Simulation summary

Calculations on the (111) LiMgAu surface in F-43m, #216 with DFT (r2SCAN) yield a surface formation energy of 0.54 J/m2.
With DFT (r2SCAN), we obtain for the (11-20) SrCuAs surface in P6_3/mmc, #194 (4.2 Å thick) a surface formation energy of 0.90 J/m2.
With r²SCAN+U, we obtain for the (010) surface of KNiPO4·H2O in Pmn21 (ending in K over O) a surface formation energy of 0.45 J/m2.
Calculations on the (110) ordered Ga0.25Al0.75As surface in P-43m, #215 with DFT (r2SCAN) yield a surface formation energy of 0.82 J/m2.
Calculations on the (201) BaPd2Se4 surface in P2_1/m, #11 (Se (out of BaPdSe) termination above 3 Se, BaPd (out of BaPdSe) and 2 Pd) with r²SCAN+rVV10 yield a surface formation energy of 0.62 J/m2.
With DFT (r2SCAN), we obtain for the (001) surface of Mn5Co6Ga in Cmmm a surface formation energy of 2.14 J/m2.
Calculations on the (10-1) ZnMo2O7 surface in P2_1, #4 with DFT (r2SCAN) (remark: perhaps lowered by a distortion) yield a surface formation energy of 0.23 J/m2.
Calculations on the (100) Ta3SiN surface in Cmcm, #63 (Ta3SiN termination above Ta3SiN) with DFT (r2SCAN) yield a surface formation energy of 2.73 J/m2.
Calculations on the (20-1) surface of Pt2SnSe6 in C2/m (ending in Se over 2 Se) with r²SCAN+rVV10 yield a surface formation energy of 0.18 J/m2.
With DFT (r2SCAN), we obtain for the (21-30) Ca27SiC26Se9 surface in P3m1, #156 (remark: perhaps lowered by a distortion) a surface formation energy of 0.87 J/m2.
Calculations on the (10-10) Zr3TaGa2N2 surface in P3m1, #156 with DFT (r2SCAN) yield a surface formation energy of 1.52 J/m2.
With DFT (r2SCAN), we obtain for the (11-20) low-pressure magnesium boron nitride surface a surface formation energy of 1.20 J/m2.
With DFT (r2SCAN), we obtain for the (111) NiIr surface in C2/m, #12 (NiIr termination above NiIr) a surface formation energy of 2.34 J/m2.
With r²SCAN+rVV10, we obtain for the (201) NiPdTe surface in P4/nmm, #129 (spin-paired calculation) a surface formation energy of 0.86 J/m2.
With DFT (r2SCAN), we obtain for the (110) potassium metagallate surface in I-42d, #122 a surface formation energy of 1.02 J/m2.
With DFT (r2SCAN), we obtain for the (001) Pd5AuIn6 surface in P2/m, #10 (7.0 Å thick) (remark: doubtful: it includes the strain energy of another functional's geometry) a surface formation energy of 0.77 J/m2.